{"formula": "LaCuO3(01-12) covered by diplatinum silicide (112)", "xc": "r2SCAN+rVV10", "work of separation [J/m²]": 2.84, "shortest distance across [Å]": 1.63, "contact potential [eV]": -1.08}
{"formula": "MnIr(101) covered by iron distannide (110)", "xc": "r2SCAN+rVV10", "work of separation [J/m²]": 2.79, "shortest distance across [Å]": 2.62, "contact potential [eV]": -0.52}
{"formula": "neodymium phosphate (001) covered by cadmium telluride (110)", "xc": "r2SCAN+rVV10", "work of separation [J/m²]": 0.554, "shortest distance across [Å]": 2.35, "interface dipole [eV]": 0.177}
{"formula": "aluminum fluoride (10-14) covered by AlInP2(100) [zincblende (110)]", "xc": "r2SCAN+rVV10", "work of separation [J/m²]": 1.05, "shortest distance across [Å]": 1.80, "interface dipole [eV]": -1.49}
{"formula": "copper(001) on top of alumina(01−12) (corundum structure)", "xc": "r2SCAN+rVV10", "remark": "this method failed a lab check: a work of adhesion's change between two substrates", "work of separation [J/m²]": 1.16, "work of adhesion (at most twice the metal's surface energy) [J/m²]": 1.16, "contact angle [degrees]": 115, "experimental value": "Cu on Al2O3 (α): work of adhesion 0.475 J/m² (solid metal, hydrogen atmosphere, high temperature, contact angle)"}
{"formula": "PtSb(10-10) covered by ZrIr3(100)", "xc": "r2SCAN+rVV10", "work of separation [J/m²]": 2.97, "shortest distance across [Å]": 2.55, "contact potential [eV]": 0.510}
{"formula": "Bi2Te2Se(0001) covered by calcium hydride chloride (001)", "xc": "r2SCAN+rVV10", "work of separation [J/m²]": 0.219, "shortest distance across [Å]": 3.68, "interface dipole [eV]": 0.135}
{"formula": "Fm-3m NaCl(110) on I4/mcm KInTe2(211)", "xc": "r2SCAN+rVV10", "work of separation [J/m²]": 0.360, "shortest distance across [Å]": 2.65, "interface dipole [eV]": -0.141}